crystal; space group; case; functional; remark; Sommerfeld coefficient γ [mJ/(mol K²)]
FeB-type TiSi; Pnma; (100) biaxial strain, ε = +1.6%; PBEsol+DMFT; -; 1.306
LaPd3Si; P4mm; -; PBEsol+DMFT; -; 5.415
NiAuSn2; P-3m1; -; PBEsol+DMFT; -; 4.724
Nb3Co4Ag; P3m1; -; PBEsol+DMFT; -; 74.440
Hf3Ti2TaN6; C2/m; -; PBEsol+DMFT; -; 12.91
Ba2Ni3PtP8; P-4m2; -; PBEsol+DMFT; -; 11.62
SnPd2SeS2; C2/m; -; PBEsol+DMFT; -; 8.754
Co2Pt2NiAl5; Amm2; -; PBEsol+DMFT; -; 27.99
FeAl; Imma; -; PBEsol+DMFT; -; 24.10
CaV2B6; Immm; -; PBEsol+DMFT; -; 8.856
TaCo; Pm-3m; -; PBEsol+DMFT; not the ground state; 15.604
Sc2CrMnCSi2; Cm; Cm-type order, 33% pairs of dissimilar atoms; PBEsol+DMFT; -; 17.864
ScNiRh2B2; Cccm; -; PBEsol+DMFT; -; 4.896
IrRh7; Fm-3m; -; PBEsol+DMFT; -; 28.600
CoCuAl; F-43m; -; PBEsol+DMFT; -; 7.956
Ru7Ag; Fmm2; in the Co7Ag lattice; PBEsol+DMFT; -; 17.200
HfTiN2; P-3m1; -; PBEsol+DMFT; -; 3.468
Ta5Cr2; R-3m; -; PBEsol+DMFT; -; 19.894
Pd10CdNi; C2/m; -; PBEsol+DMFT; -; 63.35
Sc3Ru2Fe; Cmmm; -; PBEsol+DMFT; -; 48.462
Ti6IrCo; I4/mmm; -; PBEsol+DMFT; -; 38.424
Pt2CoSi; Fmmm; -; PBEsol+DMFT; -; 24.796
Zr6MnSn2; P-62m; at 2 GPa; PBEsol+DMFT; -; 28.566
TiAlH6; R-3; in the CrAlH6 lattice; PBEsol+DMFT; -; 24.872
YRuO3; Pnma; -; PBEsol+DMFT; -; 57.50
Ba2CuO3; C2/m; -; PBEsol+DMFT; -; 1.968
CoPd4Al5; P4/mmm; -; PBEsol+DMFT; -; 15.53
CrC; Fm-3m; (110) in-plane biaxial strain of +1.6%, no out-of-plane cell relaxation; PBEsol+DMFT; -; 11.444
L12 TiCo3; Pm-3m; -1.5% biaxial strain in the (001) plane; PBEsol+DMFT; -; 22.872
Zr2NbSi2; P4/mbm; ε_[110] = -3.6%, uniaxial; PBEsol+DMFT; -; 4.950
Ta2Nb3W; R-3m; -; PBEsol+DMFT; -; 5.442
Co2N; Pbcn; -; PBEsol+DMFT; -; 12.300